First-principles data

Rh2Mg2Sn in P-3m1 by HSE06 => modulus of rigidity (Hill average) 43.25 GPa, Young's modulus (Voigt–Reuss–Hill average) 114.2 GPa, elastic stiffness c11 188.2 GPa, elastic stiffness c12 97.53 GPa, elastic stiffness c13 59.92 GPa, elastic stiffness c33 154.8 GPa
trigonal HfCu$_2$P$_2$ in P-3m1 by r2SCAN with spin–orbit coupling (remark: The undoped crystal's own electrons and holes change the coefficient by 10 μV/K or more up to 10²¹ per cm³ at 300 K, up to 10²¹ at 600 K and up to 10²¹ at 900 K, and the second set's often at heavier doping and lower temperature too. Those values, of which some even have their sign reversed, hang on the overlap, and on giving electrons and holes the same relaxation time. r2SCAN can close a real gap) => intrinsic thermopower at 300 K with a scattering rate proportional to the density of states 2 uV/K, intrinsic thermopower at 600 K with a scattering rate proportional to the density of states 6 uV/K, intrinsic thermopower at 900 K with a scattering rate proportional to the density of states 12 uV/K
trigonal Pt$_8$Te in P-3m1 by r2SCAN+rVV10 => mean atomic volume 18.2 Å³ per atom
monoclinic In$_5$P$_2$As$_2$Sb in Cm by r²SCAN => mean atomic volume 28.6 Å³ per atom
monoclinic Cs$_2$K$_2$B$_{10}$O$_{17}$ in C2/c by r²SCAN => number of 2p electrons per oxygen atom in filled states 4.9, occupied O 2p band center relative to the valence band maximum -3.13 eV
orthorhombic La$_2$Ir$_2$In in Immm by r²SCAN => mean imaginary dielectric constant ε₂ due to interband transitions at wavelengths of 800 to 2500 nm 33
Pd5CuIn2 in Pbam by r²SCAN => Pd-4d N(E$_F$) per eV per Pd atom 0.21, Cu-3d N(E$_F$) per eV per Cu atom 0.091, In-5s N(E$_F$) per eV per In atom 0.14, In-5p N(E$_F$) per eV per In atom 0.21
tetragonal Rb$_2$IrBr$_2$Cl$_4$ in I4/mmm by r2SCAN+rVV10 => theoretical density 4.48 g/cc